DFT results

Mg1 Te1 (space group #166), [11-20] axis strained uniaxially by -1%; rev-vdW-DF2; strain energy 0.355 meV/atom; σ_uniaxial (tensile > 0) -0.338 GPa
C4H4N8 (space group #14), at 2 GPa; r2SCAN+D3(BJ); wavenumber of the lowest-lying optical phonon at the Brillouin zone centre (negative if imaginary) 43.76 cm^-1
F2 Li1 O2 V1 (space group #14); r2SCAN + spin-orbit coupling; magnitude of the valence-band spin splitting 0.00 meV; VB spin-splitting coefficient α 0.00 eV Å; energy separation of the spin-split conduction bands 0.00 meV; conduction-band spin-splitting coefficient α 0.00 eV Å
Mg3 S1 Te2 (space group #9), (001)-plane biaxial strain: -0.75%; r²SCAN; wavenumber of the lowest-lying optical phonon at the Brillouin zone centre (negative if imaginary) 46.37 cm^-1; average electronic part of the relative permittivity 4.705; zero-frequency electronic refractive index (directional average) 2.169
C3 Hf4 N2 Sc1 (space group #166); r²SCAN; C11 507 GPa; C12 114 GPa; C13 115 GPa; C33 493 GPa; C44 194 GPa; C14 -2.0 GPa
S1 Se1 Zr1 (space group #31); r2SCAN+rVV10; effective mass of electrons along the crystallographic b axis 0.36 mₑ; electron effective mass along a 0.74 mₑ
Cu2 Ge1 Te3 (space group #9); r2SCAN+rVV10; Pugh's ratio B/G 2.23; longitudinal elastic wave velocity (vl) 3.90 km s⁻¹; transverse acoustic velocity 2.06 km s⁻¹; Debye-averaged speed of sound 2.31 km s⁻¹; ΘD 231 K; κph,min 0.50 W/m·K
C18H10Cl2N2 (space group #14); r2SCAN+rVV10 shifted to the HSE06 gap; static index of refraction (electronic only) 2.04; high-frequency dielectric constant 4.17; refractive index at 589 nm 2.19; long-wavelength birefringence 0.764; optical anisotropy Δn (589 nm) 0.979; Abbe number 7.1
Al1 Mo2 Nb3 (space group #123); WC; calculated VBM–CBM gap 0.0 eV
Ta6Ru6AsTe23 (space group Cm), (100) surface; RPBE; CO adsorption energy (RPBE) -0.01 eV
C7 Si9 (space group #156), in the unit cell of Ge9C7; rev-vdW-DF2; calculated VBM–CBM gap 0.0 eV
MoFe2GaN (space group P4/mmm); r²SCAN; ε2^inter(3 eV) 17; ε2^inter(5 eV) 9.8
Co6 Ga5 Mg1 (space group #71); r²SCAN; N(EF) 0.24 per eV per atom
tetragonal WB(001)/stannite Cu2CdGeTe4(001); r2SCAN+rVV10 (remark: this method failed a lab check: work of separation); work of separation 1.35 J m-2
Ni1 O5 Ti2 (space group #15); r2SCAN+U; compression modulus 193 GPa
Ca2 La1 Sb2 (space group #164); r2SCAN+rVV10; intensity reflection coefficient at 450 nm 30 %; intensity reflection coefficient at 550 nm 37 %; intensity reflection coefficient at 633 nm 31 %; intensity reflection coefficient at 650 nm 30 %